{"formula": "CuAuI2", "sg": "P-4m2", "xc": "rSCAN", "unit cell volume (4 atoms) [Å³]": 121.4, "volume per atom [Å³]": 30.34}
{"formula": "LaYBi2", "sg": "C2/m", "xc": "r2SCAN+SOC", "unit cell volume [Å³]": 272.0, "number of atoms in the cell": 8}
{"formula": "Ge2STe", "sg": "Pm", "xc": "DFT-LDA", "unit cell volume [Å³]": 93.95, "number of formula units Z": 1}
{"formula": "InAlAs2", "sg": "P3m1", "xc": "rSCAN", "unit cell volume [Å³]": 102.0, "number of formula units Z": 1}
{"formula": "MnPbTeO6", "sg": "No. 149", "xc": "r2SCAN meta-GGA", "remark": "not the ground state", "unit cell volume (9 atoms) [Å³]": 122.4, "volume per atom [Å³]": 13.61}
{"formula": "Hf2Nb3", "sg": "Fmmm", "xc": "PET-MAD-S 1.6 (machine-learned potential)", "unit cell volume [Å³]": 392.8, "number of formula units Z": 4}
{"formula": "KLaTc2O6", "sg": "No. 155", "xc": "r2SCAN meta-GGA", "unit cell volume (hexagonal axes) [Å³]": 369.6, "number of formula units Z": 3}
{"formula": "IrSbS", "sg": "No. 29", "xc": "r2SCAN+rVV10", "unit cell volume [Å³]": 221.9, "number of atoms in the cell": 12}
{"formula": "LuAlLa6O2", "sg": "No. 51", "xc": "MACE-MPA-0 (machine-learned potential)", "unit cell volume [Å³]": 529.8, "number of formula units Z": 2, "volume per atom [Å³]": 26.49}
{"formula": "Y4NiCu3", "sg": "No. 6", "xc": "r2SCAN meta-GGA", "unit cell volume (Z = 1) [Å³]": 168.8}
{"formula": "YNiO3", "sg": "Pnma", "xc": "r2SCAN meta-GGA", "unit cell volume (20 atoms) [Å³]": 209.9}
{"formula": "Li3NbSe4", "sg": "No. 33", "xc": "HSEsol", "unit cell volume (32 atoms) [Å³]": 771.5, "volume per atom [Å³]": 24.11}
{"formula": "LuScCCl2", "sg": "No. 10", "xc": "rVV10", "remark": "doubtful: it relaxed to a cell whose proportions differ from the given one's by over 8%", "unit cell volume (10 atoms) [Å³]": 193.5}
{"formula": "La6CoRhC8", "sg": "P-1", "xc": "MACE-MPA-0 (machine-learned potential)", "unit cell volume (16 atoms) [Å³]": 278.6}
{"formula": "MgTi2C", "sg": "No. 194", "xc": "r2SCAN meta-GGA", "unit cell volume (Z = 2) [Å³]": 123.8}
{"formula": "elpasolite Rb2NaAlF6", "sg": "Fm-3m", "xc": "DFT (PBEsol)", "unit cell volume (Z = 4) [Å³]": 575.6}
{"formula": "Y5AuSe4", "sg": "I4/m", "xc": "r2SCAN meta-GGA", "unit cell volume (Z = 2) [Å³]": 490.2}
{"formula": "TaVN2", "sg": "Pmm2", "xc": "r2SCAN meta-GGA", "unit cell volume (4 atoms) [Å³]": 39.06}
{"formula": "FeSc2Si2", "sg": "No. 71", "xc": "HSE06 hybrid DFT", "unit cell volume (Z = 2) [Å³]": 157.8, "volume per atom [Å³]": 15.78}
{"formula": "ordered In0.25Ga0.25Al0.5P", "sg": "No. 25", "xc": "GFN1-xTB (tight binding)", "unit cell volume (8 atoms) [Å³]": 181.7}
{"formula": "orthorhombic silicon disulfide", "xc": "r2SCAN+rVV10", "unit cell volume [Å³]": 292.0, "number of atoms in the cell": 12, "volume per atom [Å³]": 24.33}
{"formula": "GeSi3", "sg": "Cmcm", "xc": "DFT-LDA", "unit cell volume [Å³]": 325.2, "number of formula units Z": 4}
{"formula": "Na2AuH6", "sg": "No. 225", "xc": "r2SCAN meta-GGA", "unit cell volume [Å³]": 378.4, "number of atoms in the cell": 36}
{"formula": "CaZrIr2", "sg": "No. 123", "xc": "SOGGA", "unit cell volume (4 atoms) [Å³]": 72.97, "volume per atom [Å³]": 18.24}